First-principles data

## ZrNi2Si2 [I4/mmm]
PBEsol+DMFT results
electronic heat capacity coefficient γ: 6.355 mJ/(mol K²)

## ZrTiVS6 [Cm]
PBEsol+DMFT results
electronic heat capacity coefficient γ: 36.000 mJ/(mol K²)